Calculations on RbSrCl₃ (rubidium strontium chloride) [R3̄, no. 148] with r2SCAN+D3(BJ) yield a computed electronic band gap of 5.92 eV. With r²SCAN, we obtain for Sc₂Se (scandium selenide) [Cmcm, no. 63] a C11 of 137 GPa, a C12 of 58.1 GPa, a C13 of 22.6 GPa, a C22 of 137 GPa, a C23 of 38.6 GPa and a C33 of 146 GPa. Calculations on Li4LaCu3F12 [Im-3] with r²SCAN yield a μ_Cu of 0.55 μ_B and a μ_F of 0.03 μ_B. Calculations on MgP2N4 [R-3] with r²SCAN yield a ρ of 3.14 g/cm3, a decomposition energy ΔEd (compound minus competing phases) of 19 meV atom⁻¹ and a crystal binding energy relative to isolated atoms of 4.78 eV/atom.